Computed values

HfNb2Te9 in P21/m, monoclinic
functional: optB86b-vdW
unit-cell volume: 662.9 Å³
number of atoms in the cell: 24

orthorhombic SiS2
functional: rev-vdW-DF2
unit-cell volume: 289.4 Å³
number of formula units Z: 4
volume per atom: 24.12 Å³

LaZnNb2O7Cl in P4/mmm, tetragonal
functional: PET-OMat-S (machine-learned potential)
unit-cell volume: 184.0 Å³
number of atoms in the cell: 12
volume per atom: 15.33 Å³

Sc2Mg in Cmcm
functional: r2SCAN
unit-cell volume: 286.5 Å³
number of atoms in the cell: 12